orthorhombic Sr<sub>3</sub>In<sub>11</sub> [Immm], neutral indium vacancy defect, site 4h at 0 0.2 0.5, In-rich / DFT-r2SCAN / formation energy of the unrelaxed defect: 0.60 eV
triclinic ordered Hf<sub>0.25</sub>Zr<sub>0.75</sub>O<sub>2</sub> [P1], -0.75% biaxial strain in the (001) plane / DFT-r2SCAN / a-axis lattice constant: 5.022 Å / b lattice parameter: 5.046 Å / length of lattice vector c: 5.297 Å / density: 7.177 g/cc / average nearest-neighbor distance: 2.059 Å / shortest center-to-vertex distance in the O coordination polyhedron: 2.020 Å
In2Ga2P3Bi [R3m] / SG4 / mean atomic volume: 25.3 Å^3/atom
Ta4RhC2 [Cmcm] / DFT-r2SCAN / volume-normalized absorption cross section of a small nanosphere in water (400–700 nm): 14 μm²/μm³ / volume-normalized absorption cross section of a small nanosphere in water (700–1350 nm): 4.2 μm²/μm³
anti-K2NiF4-type Ba<sub>4</sub>As<sub>2</sub>O / r2SCAN+rVV10 / K: 44 GPa
tetragonal ordered Cd<sub>0.8</sub>Zn<sub>0.2</sub>S [I-4m2] / DFT-PBEsol / minimum optical phonon frequency ω<sub>min</sub> at the Γ point (imaginary modes negative): 42.37 cm^-1
zinc-blende SiGe [F-43m], P on Ge's site next to interstitial O, an ordered alloy / DFT-r2SCAN / E(+/-) - E<sub>VBM</sub>: 0.70 eV
rhombohedral Li<sub>5</sub>Ce<sub>3</sub>S<sub>8</sub> [R-3m] / DFT-r2SCAN / magnetisation μ<sub>0M</sub>: 0.035 T / spin polarization at the Fermi level: 100 %
rhombohedral ZnNiAl<sub>4</sub>O<sub>8</sub> [R3m] / r2SCAN+U / m<sub>h</sub> (∥ ab): 6.5 m₀ / hole effective mass along c: 0.92 m₀
Pd8Bi2Te [C2/m] / DFT-r2SCAN / unscreened Drude plasma energy: 4.12 eV / smallest principal value of unscreened ħω_p: 3.09 eV / Q<sub>LSP</sub> (−ε′/ε″) at 633 nm: 0.25 / opaque-surface solar absorptance α<sub>sol</sub>: 39 % / VLT (10 nm film): 26 % / spectral width of the indefinite-permittivity range: 0.00 eV
cubic Si(110)/cubic ScNiBi(110) interface / r2SCAN+rVV10 / work of separation W<sub>sep</sub>: 2.19 J m-2 / minimum atom–atom distance between film and substrate: 2.25 Å / interfacial dipole: 0.98 eV
stannite Cu<sub>2</sub>CdSiTe<sub>4</sub> [I-42m] / r2SCANh / calculated E<sub>g</sub>^dir: 1.317 eV